First-principles data

Calculations on tetragonal ThFe4Al8 (I4/mmm) with r2SCAN yield a magnitude of the spin contribution to the iron magnetic moment in the presence of SOC of 2.13 μB.
Calculations on monoclinic Na2Cd2IrO6 (C2/m) with r2SCAN yield a magnitude of the spin contribution to the iridium magnetic moment in the presence of SOC of 1.04 μB.
With r2SCAN+U+rVV10, we obtain for triclinic HgWCl4 (P-1) a magnitude of the spin contribution to the tungsten magnetic moment in the presence of SOC of 1.83 μB.
Calculations on trigonal Sr3Mn2Cu2Sb4 (P-3m1) with r2SCAN+rVV10 yield a magnitude of the spin contribution to the manganese magnetic moment in the presence of SOC of 4.22 μB.
With r2SCAN, we obtain for cubic HfCo4Al (F-43m) a magnitude of the spin contribution to the hafnium magnetic moment in the presence of SOC of 0.27 μB, a magnitude of the spin contribution to the cobalt magnetic moment in the presence of SOC of 1.55 μB and a total spin mag. moment incl. SO coupling of 5.34 μB per formula unit.
With r2SCAN, we obtain for orthorhombic MnIr3Ga2 (Cmmm) a magnitude of the spin contribution to the manganese magnetic moment in the presence of SOC of 3.87 μB.
With r2SCAN, we obtain for K2SrOsO5 (Immm) a magnitude of the spin contribution to the osmium magnetic moment in the presence of SOC of 0.68 μB.
With r2SCAN+rVV10, we obtain for Tl3Sr2USe6 (C2/m) a magnitude of the spin contribution to the uranium magnetic moment in the presence of SOC of 1.24 μB.
Calculations on cubic SrFeCmHfO6 (F-43m) with r2SCAN+U yield a magnitude of the spin contribution to the iron magnetic moment in the presence of SOC of 3.99 μB and a magnitude of the Cm spin magnetic moment with spin-orbit coupling of 6.60 μB.
With r2SCAN+U, we obtain for Cs2PuO2Br4 (P21/c) a magnitude of the spin contribution to the plutonium magnetic moment in the presence of SOC of 1.51 μB and a total spin mag. moment incl. SO coupling of 1.86 μB per formula unit.
Calculations on monoclinic Na2InPaTe4 (P2/m) with r2SCAN+rVV10 yield a magnitude of the spin contribution to the protactinium magnetic moment in the presence of SOC of 0.75 μB.
With r2SCAN+U, we obtain for monoclinic Mn3Ti3Sn2O16 (Cm) a magnitude of the spin contribution to the manganese magnetic moment in the presence of SOC of 2.63 μB.